{"compound": "cubic K3IrH6", "space_group": "Fm-3m", "method": "r²SCAN", "cohesive energy with spin-orbit coupling [eV/atom]": 2.76}
{"compound": "NaLiOsCl6", "space_group": "P-31c", "method": "r²SCAN", "cohesive energy with spin-orbit coupling [eV/atom]": 3.28}
{"compound": "cubic Rb2PtH6", "space_group": "Fm-3m", "method": "r²SCAN", "cohesive energy with spin-orbit coupling [eV/atom]": 2.77}
{"compound": "orthorhombic KTaWO6", "space_group": "Ima2", "method": "r²SCAN", "cohesive energy with spin-orbit coupling [eV/atom]": 6.35}